Computed values

Task: estimate the DFT-r2SCAN result for a neutral vacant Pt site (Va(Pt)) (site 3 of 4) in tetragonal Pt9AlSn2 (space group P4/mmm) (24-atom cell).
Answer: density of states within about 0.4 eV of the Fermi level 0.428 states/eV per atom

Task: estimate the r²SCAN+rVV10 result for orthorhombic BiInTe (space group Pnma) (at 300 K).
Answer: frequency below which heat is carried (50%) 24 cm-1 and frequency below which heat is carried (90%) 49 cm-1

Task: estimate the MACE-MPA-0 (machine-learned potential) result for monoclinic Fe2PtCo2Ni2 (space group C2/m).
Answer: volume 12.1 Å³ per atom

Task: estimate the r²SCAN+rVV10 result for Fm-3m Al(111) on top of P-3m1 TiS2(0001) (remark: this method failed a lab check: work of separation).
Answer: work of separation 0.925 J/m²

Q: What does DFT-r2SCAN give for orthorhombic Ba(NO3)Cl (space group Pnma) (remark: without LO-TO splitting)?
A: The top optical phonon is 1463 cm⁻¹.

Task: estimate the r²SCAN+U result for triclinic Mn2(PO4)(P2O7) (space group P-1).
Answer: energy of formation -2.24 eV per atom

Task: estimate the PBEsol+DMFT result for Mn2CoZn (space group P4mm) (at 2.5 GPa).
Answer: largest lasting moment of a d shell in the paramagnet 3.416 μB and largest instantaneous moment of a d shell 3.581 μB

Task: estimate the r²SCAN with HSE06 band edges result for the Li–β-Ga2O3(100) interface (remark: this method failed its lab check).
Answer: electron barrier -0.07 eV and hole barrier 4.25 eV

Q: What does r²SCAN+rVV10 give for orthorhombic CuInZrTe3 (space group Pnma)?
A: The electrons per atom (filled shells, Cu 3d) is 9.8, the band centre from the Fermi level (filled shells, Cu 3d) is -3.03 eV, the electrons per atom (filled shells, In 5s) is 1.8, the band centre from the Fermi level (filled shells, In 5s) is -4.04 eV, the electrons per atom (filled shells, In 5p) is 1.2 and the electrons per atom (filled shells, Zr 4d) is 2.9.

Task: estimate the DFT-r2SCAN result for monoclinic KEu2MoO6 (space group C2/m).
Answer: energy of formation -2.77 eV per atom

Task: estimate the DFT-HSE06 result for tetragonal Be2Hg2ZnS5 (space group I-4m2) (-1.2% uniaxial strain along [110]).
Answer: calculated band gap 2.05 eV

Task: estimate the DFT-PBEsol result for orthorhombic Pb3YTe4 (space group Cmmm).
Answer: elastic Debye temperature 124.2 K

Q: What does DFT-r2SCAN give for rhombohedral Pt3B2 (space group R-3c)?
A: The states at the Fermi level is 0.13 per eV per atom.

Task: estimate the r²SCAN+rVV10 result for Cmc2_1 SrBi2Ta2O9(100) on top of P-31m PbSb2O6(10-12).
Answer: shortest distance across 2.03 Å

Task: estimate the SCAN result for hexagonal MgYPd (space group P6_3/mmc).
Answer: density of states within about 0.2 eV of the Fermi level 0.669 states/eV per atom

Q: What does DFT-r2SCAN give for Pd4In3Al (space group R3)?
A: The colour CIELAB (L*) is 81, the colour CIELAB (a*) is -1, the colour CIELAB (b*) is 5 and the colour CIELAB (C*) is 5.